Calculated properties

At the PET-OMAD-S (machine-learned potential) level, Au₅Sc [P6̄2m] shows a unit cell volume (Z = 1) of 103.6 Å³.

According to r²SCAN+U, MoMn₂O₅ [I4₁/amd] has a unit cell volume (Z = 4) of 454.1 Å³.

According to DFT-r2SCAN, Al₃Pt₂Sr₂ [C2/m] has a unit cell volume of 311.2 Å³, a number of atoms in the cell of 14 and a volume per atom of 22.23 Å³.

According to DFT-r2SCAN, ZnPt₅Mg₂B₂ [P4/mbm] has a unit cell volume of 270.8 Å³ and a number of atoms in the cell of 20.

At the r²SCAN+D3 level, defect stannite In₂HgTe₄ shows a unit cell volume (Z = 2) of 491.1 Å³.

At the DFT-PBEsol level, PdS [P6₃/mmc] shows a unit cell volume (4 atoms) of 62.92 Å³ and a volume per atom of 15.73 Å³.

According to DFT-r2SCAN, Ti5RuRh4 [P4/mmm] has a unit cell volume (10 atoms) of 146.7 Å³.

According to DFT-r2SCAN, NaSrFeH6 [F-43m] has a unit cell volume (36 atoms) of 390.6 Å³ and a volume per atom of 10.85 Å³.

According to rVV10, Hf₂VSe₂S₄ [C2/m] has a unit cell volume of 399.8 Å³ and a number of formula units Z of 2.

According to HSEsol, LaSeCl [P6₃/mmc] has a unit cell volume (Z = 2) of 145.3 Å³ and a volume per atom of 24.22 Å³.

At the DFT-PBEsol level, GeSnO₄ [C2] shows a unit cell volume of 445.6 Å³, a number of formula units Z of 4 and a volume per atom of 18.57 Å³.

According to SevenNet-l3i5 (machine-learned potential), SiSn [Fmmm] has a unit cell volume (16 atoms) of 462.3 Å³.

At the SevenNet-0 (machine-learned potential) level, CuThNaS₃ [Cmcm] shows a unit cell volume (Z = 4) of 550.6 Å³.

At the WC level, Co₃Rh₂ [I4/mmm] shows a unit cell volume of 118.8 Å³ and a number of atoms in the cell of 10.

At the DFT-HSE06 level, Sr7Sn23Sb2O32 [P1] shows a unit cell volume of 1208 Å³, a number of formula units Z of 1 and a volume per atom of 18.88 Å³.

According to DFT-HSE06, Sc₂Sr₂O₅ [C2/m] has a unit cell volume (Z = 2) of 266.6 Å³.

At the DFT-PBEsol level, Ni2SnSb [P-6m2] shows a unit cell volume of 66.91 Å³, a number of atoms in the cell of 4 and a volume per atom of 16.73 Å³.

According to DFT-r2SCAN, Ta₆ScGe [Pmma] has a unit cell volume of 588.5 Å³ and a number of atoms in the cell of 32.

At the DFT-r2SCAN level, LaScO2S [P4mm] shows a unit cell volume (Z = 1) of 91.88 Å³.

At the SevenNet-0 (machine-learned potential) level, Ni₂FePt₂Si₂ [C2/m] shows a unit cell volume (14 atoms) of 178.5 Å³.

At the vdW-DF2 level, AuTi₄C₂Sb [P6̄m2] shows a unit cell volume of 124.6 Å³, a number of atoms in the cell of 8 and a volume per atom of 15.58 Å³.

At the DFT-r2SCAN level, Zn₅Se₂Te₃ [Imm2] shows a unit cell volume of 522.6 Å³ and a number of atoms in the cell of 20.

At the DFT-r2SCAN level, Na3Cr2NpSe6 [C2/m] shows a unit cell volume (Z = 2) of 546.0 Å³.

According to r²SCAN+rVV10, Rb₂NO₂Br [Amm2] has a unit cell volume (Z = 2) of 275.3 Å³.